Compound  Space group  Case  Theory  Remark  Result
Gd$_{2}$HfO$_{5}$  Cmcm  -  r2SCAN  -  mean atomic volume 16.0 Å³/atom
Li$_{2}$Ga$_{2}$SeTe$_{3}$  C2  -  HSE06  -  heat of formation -0.82 eV atom⁻¹
(121)-oriented Ti$_{3}$P surface  P4$_{2}$/n  -  r2SCAN  -  vacuum work function 3.99 eV
Sr4SeS3  P4/mmm  -  r2SCAN+rVV10  -  Se 4p electron count per atom (filled states) 5.5; band center ε_4p − E$_{VBM}$ of occupied Se states -1.11 eV; S 3p electron count per atom (filled states) 5.5; band center ε_3p − E$_{VBM}$ of occupied S states -1.19 eV
Ti$_{3}$Au/GaAs(110)  -  -  r2SCAN with HSE06 band edges  this method failed its lab check  n-type barrier height 0.57 eV; p-type barrier height 0.65 eV
AgTa$_{2}$F$_{12}$  P$\bar{1}$  -  r2SCAN+rVV10  -  magnetic moment 0.07 μ_B/atom
CsBiSiS4  P21/c  -  r2SCAN+rVV10 shifted to the HSE06 gap  -  index of refraction at 589 nm approximately perpendicular to the bc-plane 2.48; index of refraction along b at a wavelength of 589 nm 2.56; refractive index at 589 nm at 9° to the c axis 2.65
SbClF3  Pm  -  r2SCAN+rVV10  -  b-axis electron effective mass 0.53 m0; electron effective mass at 23° from [101] 0.75 m0; electron effective mass at 14° from [10$\bar{1}$] 4.4 m0
Sm$_{4}$Ni$_{10}$As$_{7}$  P$\bar{6}$  -  r2SCAN+rVV10  4f moments left out  magnetic moment 0.00 μ_B/atom
RhPt$_{2}$Zn  P4/mmm  -  r2SCAN  -  intensity reflection coefficient at 450 nm 62 %; intensity reflection coefficient at 550 nm 65 %; intensity reflection coefficient at 633 nm 65 %; intensity reflection coefficient at 650 nm 65 %
CsLi$_{2}$BaCl$_{5}$  P4/mmm  -  r2SCAN+rVV10  -  m$_{h}$ (∥ ab) 1.8 m0; c-axis hole mass m$_{h}$,c 18 m0
SrMgPdCu  R3m  -  r2SCAN  -  unscreened Drude plasma frequency ħω_p 5.07 eV; unscreened plasma energy (minimum over polarisation directions) 3.81 eV; lowest-energy plasmon 6.72 eV; plasmonic FOM (−Re ε/Im ε) at 633 nm 1.4; opaque-surface solar absorptance α$_{sol}$ 32 %
Ti3NbCo  C2/m  -  r2SCAN  -  Curie temperature T$_{C}$ 337 K; mean-field ordering temperature 456 K; Weiss temperature 456 K; magnon energy bandwidth 291 meV
MgZnSn2As4  I-4  -  PBEsol  -  polycrystalline shear modulus in the Voigt-Reuss-Hill approximation 25.93 GPa; Young's modulus (Voigt–Reuss–Hill average) 67.35 GPa; highest Γ-point phonon frequency of the simulation cell 302.0 cm-1; alloy formation enthalpy from the I$\bar{4}$2d parent compounds ZnSnAs$_{2}$ and MgSnAs$_{2}$ 7.603 meV atom⁻¹; Poisson's ratio from the Hill-averaged bulk and shear moduli 0.299; aggregate compressional wave velocity V$_{P}$ 4.268 km/s
InSiS$_{3}$  P$\bar{3}$1m  nanosheet, layer count 3  HSE06+D3  -  cleavage energy 0.21 J/m^2
In$_{0.25}$Al$_{0.75}$As$_{0.125}$P$_{0.875}$/In$_{0.0625}$Al$_{0.9375}$P$_{0.6875}$Sb$_{0.3125}$ heterojunction grown on GaAs(001)  -  -  HSE06 with spin–orbit coupling  -  band offset VBM(In$_{0.25}$Al$_{0.75}$As$_{0.125}$P$_{0.875}$) − VBM(In$_{0.0625}$Al$_{0.9375}$P$_{0.6875}$Sb$_{0.3125}$) -0.647 eV; computed band gap E$_{g}$ of In$_{0.25}$Al$_{0.75}$As$_{0.125}$P$_{0.875}$ 2.021 eV; computed band gap E$_{g}$ of In$_{0.0625}$Al$_{0.9375}$P$_{0.6875}$Sb$_{0.3125}$ 1.415 eV